HSE predicts that Hf on Al's site in amorphous AlN (remark: this method missed its lab check in oxides; a learned potential made the glass; only 2 of 6 sites gave a value) has a standard deviation over sites of the vertical level above valence band (charge -1 to 0) of 0.18 eV.

HSE predicts that the C_Sc defect in glassy Sc40O60 (remark: this method missed its lab check; a learned potential made the glass) has a standard deviation over sites of the vertical level above valence band (charge 0 to +1) of 0.25 eV and a standard deviation over sites of the vertical level above valence band (charge -1 to 0) of 0.31 eV.